Compound  Functional  Total magnetic moment [μB per formula unit]
elpasolite cesium silver antimony chloride  HSE06 hybrid DFT  0.00